Computed values

r2SCAN+rVV10 predicts that 1T-HfTe2 in P-3m1 has a principal EFG component Vzz at the Hf site of -10.0 ×10²¹ V/m², a hafnium electric field gradient (EFG) asymmetry parameter of 0.00, a magnitude of CQ(Hf) of 819 MHz, a Hf NQR frequency ν_NQR (highest line) of 175 MHz, a principal EFG component Vzz at the Te site of -2.66 ×10²¹ V/m² and a tellurium electric field gradient (EFG) asymmetry parameter of 0.00.
HSE06 + spin-orbit coupling predicts that the interface of AlGaSb (37.5% Al) with InGaSb (6.25% In), coherently strained to (001)-oriented GaSb has a conduction band offset ΔEc (positive if lower in the first layer) of -0.371 eV, a valence band offset ΔEv (positive if lower in the second layer) of -0.188 eV, a calculated bandgap of the first layer of 1.06 eV and a calculated bandgap of the second layer of 0.499 eV.
vdW-DF2 gives cubic scandium sesquioxide in Ia-3, cubic a formation enthalpy of -3.91 eV atom⁻¹. When it is measured, the formation enthalpy is -3.959 eV/atom (298 K).
r2SCAN+rVV10 with HSE06 band edges predicts that Cl substituting for Se in Ge4Se9 in Pca21, orthorhombic (site 4a: 0.15 0.34 0.48) has a (0/+) donor level above the valence band of 1.16 eV, a donor ionization energy (0/+) of 1.12 eV, an acceptor ionization energy (-/0) of 1.17 eV and a (-/0) acceptor level below the conduction band of 1.11 eV.
r2SCAN predicts that Ta2Y2C3 in C2/m, monoclinic has a mean imaginary dielectric constant ε₂ due to interband transitions at wavelengths of 800 to 2500 nm of 20.
r2SCAN+rVV10 gives ZnC4N6 (Zn(dca)2) in Pnma, orthorhombic a zinc 3d occupation number per atom of 9.9, a centre of gravity of the occupied Zn 3d states with respect to the top of the valence band of -4.62 eV, a carbon 2p occupation number per atom of 2.1, a centre of gravity of the occupied C 2p states with respect to the top of the valence band of -4.53 eV, a nitrogen 2p occupation number per atom of 3.9 and a centre of gravity of the occupied N 2p states with respect to the top of the valence band of -3.51 eV.
r2SCAN+U gives MoNbCa2O6 in P21/c, monoclinic a principal EFG component Vzz at the Ca site of -2.30 ×10²¹ V/m², a calcium electric field gradient (EFG) asymmetry parameter of 0.25, a magnitude of CQ(Ca) of 2.27 MHz, a Ca NQR frequency ν_NQR (highest line) of 0.484 MHz, a principal EFG component Vzz at the Nb site of -1.84 ×10²¹ V/m² and a niobium electric field gradient (EFG) asymmetry parameter of 0.67.
r2SCAN fit to orders predicts that PdMg2F6 in P-31m, trigonal (transition: Néel) has a mean-field T_N from exchange constants fitted to magnetic orderings of 25 K, a Curie–Weiss temperature ΘCW from exchange parameters fitted to magnetic orderings of -23 K, a magnon bandwidth from energy mapping of 7 meV and a magnon velocity vm by energy-mapping analysis of 4.3 km s⁻¹.
r2SCAN shifted to the HSE06 gap gives Cd3Se2O6Cl2 in C2/m, monoclinic a refractive index nb at 589 nm of 1.88, a refractive index along c* at a wavelength of 589 nm of 1.90 and an a-axis refractive index at 589 nm of 1.98.
r2SCAN+U gives AlFeSr2O6 in P4/mmm, tetragonal a volume magnetization μ0M of 0.44 T and an electron spin polarisation at εF of -43 %.
PBEsol gives ordered CdS0.75Se0.25 in I4/mmm, tetragonal a lowest Γ-point phonon frequency excluding acoustic modes (imaginary reported as negative) of 48.47 1/cm.
PET-OMat-S (machine-learned potential) gives MnSr2O2Cl2 in I4/mmm, tetragonal (-0.8% strain applied along the [001] axis) a lowest Γ-point phonon frequency excluding acoustic modes (imaginary reported as negative) of 80.49 1/cm.
HSE06 gives Sr4GaSn11O16 in P1 a formation enthalpy of -1.66 eV atom⁻¹.
r2SCAN gives LaRhP in P213 an elastic constant C11 of 135 GPa, an elastic constant C12 of 108 GPa and an elastic constant C44 of 40.8 GPa.
r2SCAN+U gives MnYSr2O5 in Cmc21, orthorhombic a m*_DOS (electrons) of 3.2 mₑ, a Nc at 300 K of 1.4e+20 cm⁻³, an energy separation to the next conduction band of the same spin of 0.09 eV, a mh of 5.0 mₑ, a hole DOS mass mdh of 10 mₑ and a Nv at 300 K of 8.2e+20 cm⁻³.
r2SCAN predicts that RhCa2SrBa in P4/mmm, tetragonal has a σ_abs/V for a small spherical nanoparticle in water at λ = 400–700 nm of 32 μm²/μm³ and a σ_abs/V for a small spherical nanoparticle in water at λ = 700–1350 nm of 9.1 μm²/μm³.
r2SCAN with HSE06 band edges predicts that a Zn antisite on the Al site in defect chalcopyrite zinc aluminum selenide (2b (0, 0, 0.5)) (remark: further charges may be stable) has an unpaired-electron count n_unp at a net charge of 0 of 1 and an unpaired-electron count n_unp at a net charge of -1 of 0.00.
r2SCAN predicts that Cl on C's site next to a vacancy of C in 4H-SiC in P63mc (remark: Cl_C–v_C(+4) may not be converged) has a binding energy (Cl_C (q = +3) + v_C (q = +1) → (Cl_C-v_C) (q = +4), positive means attraction) of -0.28 eV.
r2SCAN predicts that Zr2Nd2O5S2 in I4/mmm, tetragonal (remark: 4f levels left out) has a distance to the convex hull of 0.0 meV per atom and a mass per unit volume of 5.31 g/cm3.
PBEsol predicts that RbCrF6 in R-3 has a lowest Γ-point phonon frequency excluding acoustic modes (imaginary reported as negative) of 29.76 1/cm.
HSE06 gives BiCa2I in R-3m, rhombohedral an a of 4.701 angstrom, a c-axis lattice parameter of 22.73 angstrom, a mass per unit volume of 4.766 g/cm3 and a mean nearest-neighbour (NN) spacing of 3.229 angstrom.
r2SCAN predicts that HfCo2Si in P63/mmc, hexagonal has a V/N of 12.8 Å³ per atom.
r2SCAN gives Au2Ag3Ca2 in C2/m, monoclinic an average Ca Bader charge of 1.42 e, an average Ag Bader charge of -0.26 e and an average Au Bader charge of -1.03 e.
r2SCAN with HSE06 band edges gives TaIr3/ZnSe(001) (remark: this method failed its lab check) an n-type Schottky barrier of 1.86 eV and a p-type Schottky barrier of 0.43 eV.
r2SCAN with HSE06's shift predicts that amorphous Si78Y22 oxynitride with 33% N (remark: a learned potential made the glass) has a calculated Tauc band gap of 5.194 eV and a RI at 633 nm of 1.807.
r2SCAN predicts that La3NiPt in P21/m has a magnetic moment per atom of 0.02 μB/atom.
Boltzmann equation in the hybrid HSE06 gives Hg3SeS2 in Cc (temperature: 300) a mean ratio of phonon linewidth to phonon frequency at 300 K from the Boltzmann equation with HSE06 force constants of 7.09 %.
r2SCAN gives Rh2CoSc4 in R-3m, rhombohedral an elastic constant C11 of 153 GPa, an elastic constant C12 of 72.5 GPa, an elastic constant C13 of 83.9 GPa, an elastic constant C33 of 136 GPa, an elastic constant C44 of 51.5 GPa and an elastic constant C14 of 18.5 GPa.
r2SCAN predicts that Cu9Zr2Y in R-3m, rhombohedral has a N_4d(EF) of Y in states/(eV·Y atom) of 1.18, a N_4d(EF) of Zr in states/(eV·Zr atom) of 1.48 and a N_3d(EF) of Cu in states/(eV·Cu atom) of 0.18.
r2SCAN gives ordered Ge0.5Si0.5 in C2/m, monoclinic (T/K = 300) a frequency ω at which the normalized cumulative κL reaches 50% of 53 1/cm and a frequency ω at which the normalized cumulative κL reaches 90% of 113 1/cm.
r2SCAN predicts that Gd2GeO5 in P21/c, monoclinic has an rms displacement of O along the a axis at 298 K of 0.092 angstrom, an RMS atomic displacement (O, b axis, 298 K) of 0.084 angstrom and a 298 K rms displacement ⟨u_c²⟩^(1/2) of oxygen atoms of 0.091 angstrom.
r2SCAN gives In2Mg5Ba in Immm, orthorhombic an elastic constant C11 of 60.5 GPa, an elastic constant C12 of 18.5 GPa, an elastic constant C13 of 24.7 GPa, an elastic constant C22 of 76.1 GPa, an elastic constant C23 of 13.9 GPa and an elastic constant C33 of 73.7 GPa.